Simulation summary

kiddcreekite Cu6SnWS8, substitutional Sm on the Cu site / r2SCAN with HSE06 band edges (remark: further charges may be stable) / ZPL position for hole capture by a center of charge +1: 0.95 eV / structural relaxation energy after a defect of charge +1 captures a hole: 0.75 eV / average phonon energy for hole capture in charge state +1: 14 meV / lower bound on the Huang–Rhys factor S for hole capture in charge state +1: 54.3 / classical barrier for nonradiative hole capture in charge state +1: 0.01 eV
MgZn3O4 (Cm), N on O's site, site 2a at 0.31 0 0.3 / r2SCAN with HSE06 band edges / ZPL position for hole capture by a center of charge -1: 1.83 eV / structural relaxation energy after a defect of charge -1 captures a hole: 0.52 eV / average phonon energy for hole capture in charge state -1: 47 meV / lower bound on the Huang–Rhys factor S for hole capture in charge state -1: 11.0 / classical barrier for nonradiative hole capture in charge state -1: 0.84 eV / PL band maximum ħω_max for radiative capture of a VBM hole in charge state -1: 1.32 eV